Calculated properties

Hg<sub>2</sub>B<sub>2</sub>O<sub>5</sub> in No. 2 | DFT-r2SCAN | magnetic moment per formula unit 0.00 μB
Rh<sub>3</sub>Co<sub>2</sub> in No. 65 | DFT-r2SCAN (remark: another spin order may be lower) | magnetic moment per formula unit 6.73 μB
AlSiSe in R-3m | r2SCAN+D4 | magnetic moment per formula unit 0.00 μB
cubic beryllium nitride | DFT-HSE06 | magnetic moment per formula unit 0.00 μB
Sc<sub>2</sub>CrNi<sub>9</sub> in No. 123 | DFT-r2SCAN (remark: another spin order may be lower) | magnetic moment per formula unit 0.94 μB
Ni7Cu4Al in Pmmm | DFT-r2SCAN (remark: the magnetic order is undecided) | magnetic moment per formula unit 2.39 μB
TiMnTe8 in P422 | rev-vdW-DF2 (remark: another spin order may be lower) | magnetic moment per formula unit 2.32 μB
ScTiSb in No. 129 | r2SCAN+rVV10 | magnetic moment per formula unit 0.00 μB
Ta<sub>3</sub>WTe<sub>2</sub>S<sub>6</sub> in No. 44 | vdW-DF3-opt2 | magnetic moment per formula unit 0.00 μB
ZnGa2GeN4 in Pmn21 | DFT-r2SCAN | magnetic moment per formula unit 0.00 μB
Ba2NbMoO6 in Fm-3m | DFT-r2SCAN (remark: not the ground state) | magnetic moment per formula unit 2.94 μB
YPd<sub>2</sub>B<sub>2</sub>C (yttrium palladium borocarbide) in No. 139 | DFT-PBE | magnetic moment per formula unit 0.00 μB
TaNbV2Ni2 in Amm2 | DFT-r2SCAN | magnetic moment per formula unit 0.00 μB
SrHfFe4Ge4 in C2/m | DFT-PBEsol (remark: another spin order may be lower) | magnetic moment per formula unit 6.70 μB
cubic Laves phase CeNi<sub>2</sub> | DFT-r2SCAN | magnetic moment per formula unit 0.00 μB
NaLi2Bi in Fm-3m | r2SCAN+rVV10 | magnetic moment per formula unit 0.00 μB
Fe<sub>2</sub>Sn<sub>3</sub>Si in No. 107 | DFT-PBEsol (remark: another spin order may be lower) | magnetic moment per formula unit 0.60 μB
Mn<sub>2</sub>BiSbSe<sub>4</sub>I<sub>2</sub> in No. 8 | DFT (LDA) (remark: another spin order may be lower) | magnetic moment per formula unit 10.0 μB
TlThF<sub>5</sub> in No. 2 | DFT-r2SCAN | magnetic moment per formula unit 0.00 μB
Sr<sub>2</sub>Mg<sub>3</sub>O<sub>5</sub> in No. 47 | DFT-r2SCAN | magnetic moment per formula unit 0.00 μB
Li<sub>2</sub>UN<sub>2</sub> in No. 164 | HSE12s (remark: other calculations of this phase find no net moment) | magnetic moment per formula unit 2.0 μB
Y<sub>6</sub>H<sub>8</sub>Se<sub>5</sub> in No. 160 | r2SCAN+rVV10 | magnetic moment per formula unit 0.00 μB
RbVF<sub>3</sub> in No. 221 | r2SCAN+U | magnetic moment per formula unit 0.00 μB
NaCrSe<sub>2</sub> in No. 166 | PBEsol+U | magnetic moment per formula unit 3.0 μB